Calculated properties

hexagonal MgRh3B2 (P6/mmm) by r²SCAN => resistivity times mean free path along worst axis 21.2 ×10⁻¹⁶ Ω m²
Pd5AuP (P4/mmm) by r²SCAN => resistivity times mean free path along worst axis 14.8 ×10⁻¹⁶ Ω m²